DFT results

NaAg₂SbTe₄ [I4̄2m] / GGA-PBEsol / unit cell volume: 548.8 Å³ / number of formula units Z: 2
Ti4CrWN6 [C2/m] / GGA-PBE / unit cell volume (24 atoms): 229.8 Å³
In₅GaN₄As₂ [P1] / PET-OMat-S (machine-learned potential) / unit cell volume: 225.5 Å³ / number of formula units Z: 1
Ni₂Mo₂AgCu₃ [P4mm] / SG4 / unit cell volume (8 atoms): 102.1 Å³
Sc₂Zr₃Zn₂ [R3m] / r²SCAN / unit cell volume (hexagonal axes, Z = 3): 434.7 Å³
TiSO₅ [Pnma] / GGA-PBE / unit cell volume: 396.2 Å³ / number of atoms in the cell: 28 / volume per atom: 14.15 Å³
ZnGeN₂ (zinc germanium nitride) [C222] / HSE / unit cell volume: 271.7 Å³ / number of formula units Z: 6
Ni₂GaGe [P6₃/mmc] / MACE-MPA-0 (machine-learned potential) / unit cell volume (Z = 2): 106.9 Å³ / volume per atom: 13.37 Å³
MnFeNi₆ [P4/mmm] / SevenNet-0 (machine-learned potential) / unit cell volume (Z = 2): 178.6 Å³
YTaN₂ [P6₃/mmc] / optB88-vdW / unit cell volume (Z = 2): 97.36 Å³
MgSe [Cm] / WC / unit cell volume: 321.0 Å³ / number of atoms in the cell: 12 / volume per atom: 26.75 Å³
Ni2In-type Cu₂In / vdW-DF-C09 / unit cell volume: 89.24 Å³ / number of atoms in the cell: 6 / volume per atom: 14.87 Å³
FeNi₅Ga₂ [I4/mmm] / r²SCAN / unit cell volume (16 atoms): 181.2 Å³
Zr₃CoIr₂Sn₃ [P6̄2m] / r²SCAN / unit cell volume: 167.0 Å³ / number of formula units Z: 1
BaGa₂S₂Se₂ [Cccm] / GGA-PBEsol / unit cell volume (28 atoms): 746.4 Å³
Fe (iron) [Fm3̄m] / SCAN (remark: doubtful) / unit cell volume (4 atoms): 48.37 Å³
MgFe2O4 [Cmcm] / GGA-PBE / unit cell volume: 276.6 Å³ / number of atoms in the cell: 28
ZnZrO₃ (zinc zirconate) [R3c] / SevenNet-l3i5+D3(BJ) (machine-learned potential) / unit cell volume (hexagonal axes): 358.2 Å³ / number of atoms in the cell: 30
alpha-cristobalite silica [P4₁2₁2] / SevenNet-l3i5 (machine-learned potential) / unit cell volume (Z = 4): 184.9 Å³ / volume per atom: 15.41 Å³
SnGeSi₂O₈ [Imm2] / r²SCAN / unit cell volume (24 atoms): 222.5 Å³
Ca₄P₂ClI [R3̄m] / r2SCAN+D3(BJ)-ATM / unit cell volume (hexagonal axes, 24 atoms): 649.3 Å³
Nb3Au [Pm-3n] / BEEF-vdW / unit cell volume: 144.4 Å³ / number of atoms in the cell: 8
chalcopyrite zinc silicon phosphide / MS0 / unit cell volume (Z = 4): 302.3 Å³
Li₂TiF₆ (lithium hexafluorotitanate) [Fddd] / r²SCAN / unit cell volume: 814.3 Å³ / number of formula units Z: 8